{"compound": "GaIn2MnO6", "space_group": "P-6m2", "method": "r²SCAN+U", "conventional cell volume [Å³]": 115.6, "number of atoms in the cell": 10}
{"compound": "LuAgCs2Br6", "space_group": "Fm-3m", "method": "HSE", "cell volume (Z = 4) [Å³]": 1436}
{"compound": "FeEu2H6", "space_group": "Fm-3m", "method": "GGA-PBEsol", "cell volume V (36 atoms) [Å³]": 361.3}
{"compound": "Na4BN5", "space_group": "P2/m", "method": "r²SCAN", "unit cell volume (Z = 1) [Å³]": 132.7}
{"compound": "Ru2B3", "space_group": "P63/mmc", "method": "GGA-PBE", "unit-cell volume [Å³]": 94.42, "number of formula units Z": 2}
{"compound": "Hf3SSe5", "space_group": "Cm", "method": "r²SCAN+D3(BJ)", "cell volume V [Å³]": 446.3, "number of formula units Z": 2}
{"compound": "TiMnRhSn", "space_group": "F-43m", "method": "optB88-vdW", "unit cell volume [Å³]": 239.2, "number of formula units Z": 4}
{"compound": "CdCuAgSiSe4", "space_group": "I-4", "method": "HSE", "cell volume V [Å³]": 387.4, "number of atoms in the cell": 16, "volume per atom [Å³]": 24.21}
{"compound": "SrScCu10", "space_group": "P6/mmm", "method": "CHGNet 0.3.0 (machine-learned potential)", "cell volume V (12 atoms) [Å³]": 180.3}
{"compound": "Pd2HgF6", "space_group": "R3", "method": "HSE", "volume of the unit cell (hexagonal axes, 27 atoms) [Å³]": 432.3}
{"compound": "VWO4", "space_group": "Pc", "method": "r²SCAN+U", "unit cell volume (12 atoms) [Å³]": 147.7}
{"compound": "Ru5RhAl6", "space_group": "Cmmm", "method": "GGA-PBEsol", "volume of the conventional unit cell [Å³]": 315.6, "number of atoms in the cell": 24}
{"compound": "CdTeMoO6", "space_group": "P-421m", "method": "PET-OMat-S+D3(BJ) (machine-learned potential)", "volume of the unit cell [Å³]": 255.9, "number of formula units Z": 2}
{"compound": "ZnLiSi3N5", "space_group": "P21", "method": "HSE", "unit-cell volume [Å³]": 197.2, "number of formula units Z": 2}
{"compound": "Ba6V2O11", "space_group": "Pm", "method": "r²SCAN", "unit-cell volume [Å³]": 318.6, "number of atoms in the cell": 19}
{"compound": "CdZnSSe", "space_group": "Pmm2", "method": "MACE-MPA-0 (machine-learned potential)", "unit cell volume [Å³]": 99.37, "number of formula units Z": 1}